DFT results

compound & space group & case & method & remark & result \\
\hline
sulvanite Cu3NbS4 & P-43m & interstitial Nb & r2SCAN with HSE06 band edges & - & triple donor level (3+/2+) above Ev 0.06 eV; triple donor level (3+/2+) below Ec 2.57 eV; double donor level (2+/+) above Ev 0.89 eV; donor level (+/0) above Ev 1.84 eV; donor level (+/0) below Ec 0.79 eV \\
cubic YbNi4Cd & F-43m, no. 216 & - & HISS & - & theoretical energy band gap 0.00 eV \\
C11H11NO2 & P21 & - & r2SCAN+rVV10 & - & mean Bader basin volume V_Bader of C 9.2 Å^3; mean Bader basin volume V_Bader of H 6.0 Å^3; mean Bader basin volume V_Bader of O 18.4 Å^3; mean Bader basin volume V_Bader of N 14.6 Å^3 \\
infinite-layer LaNiO2 & - & biaxially strained by -1.6% in the (001) plane & hybrid DFT (HSE06) & doubtful & minimum optical phonon frequency ω_min at the Γ point (imaginary modes negative) -179.3 1/cm \\